Computed values

Ra2HfO4 [Pbam, orthorhombic] was studied in HSE06 hybrid DFT, where its mean atomic volume equals 17.8 Å³/atom. Within HSE06 hybrid DFT, Co5FeS8 [F-43m] is found to have an electronic part of the relative permittivity (εel) of 11.9, an optical refractive index of 3.45, an optical birefringence of 0.000, a R (below Eg) of 0.303 and an αel of 39.9 Å³ per formula unit. Within r2SCAN meta-GGA, Y6As2PSe3 [C2/m] is found to have a nearest-neighbour bond length d(Y–P) of 2.77 Å, a nearest-neighbour bond length d(Y–As) of 2.84 Å and a nearest-neighbour bond length d(Y–Se) of 2.93 Å. BaCu2Si2 [I4/mmm, tetragonal] was studied in r2SCAN meta-GGA, where its colour parameter L* equals 69, its a* value equals 3, its CIELAB b* (+ yellow, − blue) equals 1 and its CIELAB chroma equals 3. Ag2N2C2SO [Pm, monoclinic] was studied in MACE-MPA-0+D3(BJ) (machine-learned potential) (remark: doubtful: it relaxed to a cell whose proportions differ from the given one's by over 8%), where its softest optical mode frequency at q = 0 (negative if unstable) equals 34.93 cm⁻¹. Ba3Al10GeO20 [C2/m, monoclinic] was studied in r2SCAN meta-GGA, where its energy above the convex hull equals 0.0 meV per atom, its atomization energy per atom equals 6.23 eV atom⁻¹ and its crystallographic density Dx equals 4.27 g/cm3. Within rVV10, the neutral Se self-interstitial in Nb3MoS7Se [R3m, rhombohedral] (36-atom cell) is found to have an electronic density of states near the Fermi level (within about 0.4 eV) of 0.584 states/eV per atom. a-Si–Y–Al–O–N (23.5 at.% Si, 15 at.% Y, 2 at.% Al, 33.3 at.% O and 26.2 at.% N) was studied in r²SCAN+rVV10 (remark: a learned potential made the glass), where its mass density ρm equals 3.90 g/cm3. IrFe8 [I4/mmm, tetragonal] was studied in HSE06 hybrid DFT (remark: doubtful: it includes the strain energy of another functional's geometry), where its ΔHf equals 0.29 eV atom⁻¹. Within MACE-MPA-0 (machine-learned potential), CdZnTe2 [R3m, rhombohedral] is found to have a softest optical mode frequency at q = 0 (negative if unstable) of 23.67 cm⁻¹. Within r2SCAN meta-GGA, Pa2Ir6B [Fm-3m, cubic] is found to have a B 2p orbital occupancy per atom of 2.5 and a boron 2p band centre (filled states only, Fermi level at zero) of -5.95 eV. Within r2SCAN meta-GGA, Y2NbPt9 [P4/mmm, tetragonal] is found to have a bare Drude plasma energy of 3.15 eV, a smallest principal Drude plasma energy ħω_p of 3.04 eV, a lowest plasmon excitation energy of 12.89 eV, an opaque-surface solar absorptance α_sol of 43 %, a visible light transmission (VLT) through a 10 nm film of 11 % and a width of the hyperbolic region of 0.00 eV.